Simulation summary

r2SCAN predicts that BaAl2Ti2O8 (#147) has a vibrational free energy (50 K) of 76 meV/atom, a vibrational free energy (100 K) of 74 meV/atom, a vibrational free energy (200 K) of 64 meV/atom, a vibrational free energy (298 K) of 47 meV/atom, a vibrational free energy (600 K) of -38 meV/atom and a vibrational free energy (1000 K) of -205 meV/atom.
r²SCAN+rVV10 gives non-crystalline zirconium aluminum hafnium lanthanum oxynitride (Al/(Zr+Al+Hf+La) = 0.17, Hf/(Zr+Al+Hf+La) = 0.14, La/(Zr+Al+Hf+La) = 0.05, N/(N+O) = 0.38) (remark: a learned potential made the glass; this method failed its lab check; its conductivities tend to be low) a Allen-Feldman thermal conductivity at 300 K of 0.894 W/(m K) and a thermal diffusivity at 300 K of 0.380 mm²/s.
r²SCAN+rVV10 predicts that BaCa2LaTe4 (#10) has a mean Bader charge (Ba) of 1.31 e, a mean Bader charge (Ca) of 1.45 e, a mean Bader charge (La) of 1.62 e and a mean Bader charge (Te) of -1.46 e.
r²SCAN+rVV10 predicts that SrLa6Te8 (#225) has a colour CIELAB (L*) of 48, a colour CIELAB (a*) of 2, a colour CIELAB (b*) of -17 and a colour CIELAB (C*) of 17.
r2SCAN predicts that D022 NbNi3 (+1% uniaxial strain along [110]) has a lowest optical phonon at the zone centre (negative if imaginary) of 181.7 cm⁻¹.
r²SCAN+rVV10 shifted to the HSE06 gap predicts that KLiSbCl6 (#163) has a refractive index at 589 nm (across c) of 1.91 and a refractive index at 589 nm (along c) of 1.86.
r²SCAN+rVV10 predicts that PdZr2Te4 (#12) has an elastic constant (C46) of 5.2 GPa.
r²SCAN+U+rVV10 predicts that HfTiI6 (C2/m) has a gap slope with pressure of -83.0 meV/GPa, a calculated gap slope with log volume of 1.00 eV, a calculated least direct gap slope with log volume of 1.02 eV, a log moment slope with log volume of 0.08 and a hydrostatic bulk modulus of 12.0 GPa.
Hartree-Fock gives MgZnSi2N4 (I-4) a calculated smallest direct gap of 12.35 eV.
r²SCAN with HSE06 band edges gives a selenium-on-arsenic antisite in AgAl3As2Se2 (#115) (in the growth that favours it most) a formation energy with Fermi level at valence band top (charge +1) of -0.39 eV, a formation energy with Fermi level at valence band top (charge 0) of 1.64 eV and a formation energy with Fermi level at valence band top (charge -1) of 3.84 eV.
r2SCAN predicts that Sc3MgN (#11) has a states at the Fermi level of 0.59 per eV per atom.
PBEsol gives the neutral gold self-interstitial in Sr2Au2Ge3 (#11) (28-atom cell, from the pure elements) a defect formation energy of 1.0 eV.
r²SCAN+rVV10 gives the (001) facet of Y3C (#71) (Y termination above YC) a work function of 3.0 eV.
r2SCAN predicts that Mn24Ru5 (#5) has a net moment of 0.0 μB per atom.
rev-vdW-DF2 predicts that DyVO4 (#141) has an energy of formation of -3.2 eV per atom.
r²SCAN with HSE06 band edges gives a calcium vacancy defect in double perovskite Ba2CaTeO6 a unpaired electrons (charge -1) of 1 and a unpaired electrons (charge -2) of 0.00.
vdW-DF-cx predicts that a 2D form of LaFI2 (two layers, turned 180°, I over F) has an ionization potential of 6.5 eV.
HSE06 gives Rb2Li2CeO4 (#12) a calculated band gap of 4.2 eV.
HSE06 gives TiS2Cl2 (C2/m) a calculated least direct gap of 1.97 eV and a calculated band gap with spin-orbit coupling of 1.94 eV.
r²SCAN + spin-orbit coupling gives C14H18O7 (#4) a valence spin splitting of 0.00 meV and a conduction spin splitting of 0.00 meV.
r2SCAN predicts that the (10-10) facet of Nb2Mn3Ni (#194) (Mn termination above 2 Nb) has a tensile surface stress averaged over directions of 0.0 N/m.
r2SCAN gives La3Ag2Zn2 (#71) an energy of formation of -0.3 eV per atom.
WC predicts that the (001) surface of VMo4 (C2/m) (8.0 Å film) (remark: doubtful: it includes the strain energy of another functional's geometry) has a surface energy of 3.5 J/m².
r²SCAN+U gives UWO5 (#17) a mean Bader charge (U) of 2.92 e, a mean Bader charge (W) of 2.88 e and a mean Bader charge (O) of -1.16 e.
r²SCAN+rVV10 predicts that Y2PTe (P63/mmc) has a calculated band gap with spin-orbit coupling of 0.00 eV.
r²SCAN+rVV10 gives Cs2US4 (#139) a calculated band gap of 0.7 eV.
an independent-particle absorption spectrum (r²SCAN, shifted to HSE06's gap) gives Wadsley–Roth Nb9VO25 (gap: HSE06, wavelength: 589, thickness: 500) a calculated height of the onset of absorption above the band gap of 0.58 eV, a refractive index at 589 nm of 2.31 and a birefringence at 589 nm of 0.057.
r²SCAN + spin-orbit coupling gives mobile holes (h⁺) in NaBa4CuO4(CO3)2 (#121) a Seebeck coefficient at 300 K (doping 1e+18 per cm³) of 630 μV/K, a Seebeck coefficient at 300 K (doping 1e+19 per cm³) of 432 μV/K, a Seebeck coefficient at 300 K (doping 1e+20 per cm³) of 234 μV/K and a Seebeck coefficient at 300 K (doping 1e+21 per cm³) of 56 μV/K.
r2SCAN predicts that K2Zr3OF12 (#166) has a mean Bader charge (K) of 0.92 e, a mean Bader charge (Zr) of 2.86 e, a mean Bader charge (O) of -1.28 e and a mean Bader charge (F) of -0.76 e.
r2SCAN predicts that SrPtGa2 (#63) has a field gradient Vzz (Sr) of 2.85 ×10²¹ V/m², a field gradient's asymmetry (Sr) of 0.20, a quadrupole coupling size (Sr) of 21.0 MHz and a highest NQR line (Sr) of 3.49 MHz.
r²SCAN+U gives a pair of Fe_Li and Li_Fe antisite defects in Li2FeF5 (#15) (charge: 0) an energy to exchange two nearby atoms of 1.20 eV.
r2SCAN predicts that Sc4CO3 (#221) (remark: metallic, and in good metals electrons carry most of the heat) has a bulk over shear modulus of 1.35, a longitudinal sound speed of 9.26 km/s, a transverse sound speed of 5.66 km/s, a mean sound speed of 6.25 km/s, a Debye temperature of 827 K and a minimum lattice thermal conductivity of 2.3 W/(m K).